DFT results

SrCa(O2)2 (C2/m), gap: HSE06, wavelength: 589, thickness: 500
functional: r2SCAN with independent particles and HSE06's gap, at long wavelengths
index of refraction n(λ → ∞) at the independent-particle level: 1.76
IPA birefringence Δn(0) in the static limit: 0.170